First-principles data

MoRu₄Al₃ [Pmmm]; DFT (r2SCAN); conventional cell volume (8 atoms) 109.3 Å³; volume per atom 13.66 Å³
NaPbAt₃ [Imm2]; r²SCAN+rVV10; volume of the conventional unit cell 417.9 Å³; number of formula units Z 2
Sr6ZnGa [I4/mmm]; DFT (r2SCAN); cell volume V 669.6 Å³; number of atoms in the cell 16
Ni₃Sn₂Sb [Cmcm]; r²SCAN+rVV10; volume of the unit cell (Z = 4) 402.9 Å³
VCoCuAl [P4mm]; SevenNet-l3i5 (machine-learned potential) (remark: doubtful: it relaxed to a cell whose proportions differ from the given one's by over 8%); volume of the conventional unit cell (4 atoms) 50.68 Å³
PdCd₃ [Pm3̄m]; MACE-MPA-0 (machine-learned potential); unit-cell volume 77.21 Å³; number of formula units Z 1
Bi2Mo2O9 [P21/c]; optB88-vdW; cell volume V (Z = 8) 1559 Å³; volume per atom 14.99 Å³
rock-salt silver monochloride; DFT (r2SCAN); unit-cell volume (Z = 4) 170.7 Å³
KLuS2 [R-3m]; MACE-MPA-0 (machine-learned potential); volume of the unit cell (hexagonal axes) 301.1 Å³; number of formula units Z 3; volume per atom 25.09 Å³
Pd₃Cu [Pm3̄m]; DFT (PBEsol); unit cell volume (Z = 1) 55.27 Å³
NaYS2 [R-3m]; DFT (r2SCAN); conventional cell volume (hexagonal axes, 12 atoms) 271.8 Å³
cubic perovskite lithium metatantalate; MACE-MPA-0 (machine-learned potential); volume of the unit cell 62.24 Å³; number of formula units Z 1
SrAuGa₂Al [Imm2]; DFT (r2SCAN); volume of the unit cell 209.6 Å³; number of formula units Z 2
NbIO₄F₂ [P1]; rVV10; unit-cell volume (Z = 1) 119.7 Å³; volume per atom 14.97 Å³
YInO₃ (yttrium indate) [P6₃cm]; r²SCANh; volume of the unit cell 417.3 Å³; number of formula units Z 6
smithsonite (zinc(II) carbonate); MACE-MPA-0 (machine-learned potential); volume of the conventional unit cell (hexagonal axes, Z = 6) 296.2 Å³
Zr₃Ru₆Sn₂Ge [Immm]; r²SCAN-L; cell volume 393.7 Å³; number of atoms in the cell 24; volume per atom 16.40 Å³
VMoO₅ (vanadyl molybdate) [I4mm]; PET-OMat-S (machine-learned potential); cell volume V (14 atoms) 239.8 Å³
NaPb₂O₆I [Fm3̄m]; MACE-MPA-0 (machine-learned potential); cell volume (40 atoms) 567.7 Å³; volume per atom 14.19 Å³
Ag2CdSnS4 [Pm]; r²SCAN+rVV10; volume of the unit cell (8 atoms) 194.8 Å³
Rb₃Fe₂S₄ [P2₁/m]; DFT (r2SCAN); unit cell volume (Z = 2) 506.5 Å³; volume per atom 28.14 Å³
Nb₉B₂C₇ [Cmmm]; DFT (r2SCAN); unit-cell volume (Z = 2) 408.6 Å³
TbH₂Br [R3̄m]; rev-vdW-DF2; unit cell volume (hexagonal axes) 377.0 Å³; number of atoms in the cell 24
Fe₃Sn [Pm3̄n]; PET-OMat-S (machine-learned potential); unit cell volume (Z = 2) 112.0 Å³; volume per atom 14.00 Å³